DFT results

O₅PW (space group C2/c, #15) was studied in r2SCAN+U, where its 46 component of the elastic stiffness tensor in Voigt notation equals -7.2 GPa.
CsMgZn3As3 (space group Pmm2) was studied in DFT-PBEsol, where its median optical transition energy E_med equals 3.404 eV.
LaPdSiZn₂ (space group I4mm, #107) was studied in DFT-PBEsol, where its lowest optical phonon frequency at Γ (imaginary shown as negative) equals 87.32 cm⁻¹, its ρ_ph(300 K) in the ab plane equals 16.71 μΩ·cm, its phonon contribution to the c-axis resistivity at 300 K equals 19.71 μΩ·cm, its electron-phonon mass enhancement parameter λ equals 0.384 and its electronic mean free path at T = 300 K equals 7.565 nm.
Within HSE06+BSE, InNbO₄ (space group Cmcm, #63) is found to have a binding energy of the lowest Q = 0 exciton of 0.616 eV and a refractive index at λ = 589 nm from the Bethe–Salpeter equation of 2.011.
Within DFT-PBEsol, Sr3Cr2O8 (space group R-3m) is found to have a local spin moment on Cr of 0.71 Bohr magnetons.
A Mo interstitial in monoclinic O₂Zr (defect formation energy minimized over growth conditions) was studied in r2SCAN with HSE06 band edges (remark: further charges may be stable), where its formation energy with the Fermi level at midgap equals 3.06 eV.
Sc₂ZnZr (space group P4/mmm, #123) was studied in PET-MAD-S 1.6 (machine-learned potential), where its ΔE_f equals -0.21 eV/atom.
Within r2SCAN+rVV10, a film of cubic Ge(111) on α-GaGeTe(0001) is found to have an ideal work of separation of 0.683 J m-2, a shortest nearest-neighbour distance across the interface of 3.45 Å and an interfacial dipole shift of 0.342 eV.